{"compound": "NaGdSiS4", "space_group": "Pnma", "method": "HSE06", "magnetic moment [μB per formula unit]": 7.0}
{"compound": "Mg1 Na2 P2 Zn1", "space_group": "Ibam, no. 72", "method": "r2SCAN+rVV10", "magnetic moment [μB/formula unit]": 0.00}
{"compound": "Al2 Fe2 Ir2 Mn1 Ti1", "space_group": "I4̄, no. 82", "method": "GGA-PBEsol", "remark": "another spin order may be lower", "total magnetic moment [μB per formula unit]": 3.14}
{"compound": "Cs2ZrF6", "space_group": "P-3m1", "method": "r²SCAN", "net moment per formula unit [μB]": 0.00}
{"compound": "As4 Ba1 Ca1 Cu3 Fe1", "space_group": "Cmmm, no. 65", "method": "r²SCAN", "net moment per formula unit [μB]": 0.00}
{"compound": "Cu1 F6 Na1", "space_group": "R3̄, no. 148", "method": "r²SCAN", "total magnetic moment [μB per formula unit]": 0.00}
{"compound": "K21Na19Cl40", "space_group": "Imm2", "method": "r2SCAN+rVV10", "magnetic moment [μB per formula unit]": 0.00}
{"compound": "Hf1 O4 V1", "space_group": "Cmmm, no. 65", "method": "r²SCAN", "remark": "other calculations of this phase find no net moment", "total spin moment [μB per formula unit]": 1.00}
{"compound": "Ge6 Mn1 Ni4", "space_group": "I4̄2m, no. 121", "method": "GGA-PBEsol", "remark": "another spin order may be lower", "net magnetic moment [μB/formula unit]": 3.82}
{"compound": "Cr1 K3 Mn1 O8", "space_group": "R3m, no. 160", "method": "r2SCAN+rVV10", "net magnetic moment [μB/formula unit]": 0.00}
{"compound": "Sn3 Ta1 Ti6", "space_group": "P2₁/m, no. 11", "method": "r²SCAN", "net magnetisation [μB per formula unit]": 0.56}
{"compound": "Mn5Ge2", "space_group": "Ibam", "method": "r²SCAN", "net magnetic moment [μB per formula unit]": 2.41}
{"compound": "K1 Pt1 Ta1 Te3", "space_group": "Cmcm, no. 63", "method": "r²SCAN", "total magnetic moment per formula unit [μB]": 0.00}
{"compound": "B2 CoFe", "space_group": "Pm-3m", "method": "r²SCAN", "total spin moment [μB per formula unit]": 4.76}
{"compound": "Co1 Mn2 Na1 O6", "space_group": "C2/m, no. 12", "method": "r²SCAN", "remark": "another spin order may be lower", "magnetic moment [μB per formula unit]": 6.0}
{"compound": "Fe1 Ge3 Mn2", "space_group": "Cmmm, no. 65", "method": "r²SCAN", "magnetic moment [μB/formula unit]": 6.16}
{"compound": "As4 B1 Ge3 Ir1", "space_group": "P1, no. 1", "method": "r²SCAN", "total magnetic moment per formula unit [μB]": 0.00}
{"compound": "Al1 Mn2 Ni4 Zn1", "space_group": "P4/mmm, no. 123", "method": "r²SCAN", "magnetic moment per formula unit [μB]": 10.03}
{"compound": "Al2 Cs1 Nb1 O6", "space_group": "P1̄, no. 2", "method": "r²SCAN", "net magnetisation per formula unit [μ_B]": 0.00}
{"compound": "Ge1 Mo3", "space_group": "P4/nmm, no. 129", "method": "r²SCAN", "total magnetic moment [μB per formula unit]": 0.00}
{"compound": "Ag1 Hf1 Sn2", "space_group": "C2, no. 5", "method": "r²SCAN", "magnetic moment per formula unit [μB]": 0.00}
{"compound": "Ba1 O6 Ru2 Sn1", "space_group": "P4/mmm, no. 123", "method": "HSE06", "remark": "another spin order may be lower", "magnetic moment [μB per formula unit]": 4.0}
{"compound": "Mn5Se8", "space_group": "P-3m1", "method": "r²SCAN", "total spin moment per formula unit [μB]": 19.00}
{"compound": "La1 Mn1 N2", "space_group": "C2, no. 5", "method": "r²SCAN", "magnetic moment [μB per formula unit]": 0.00}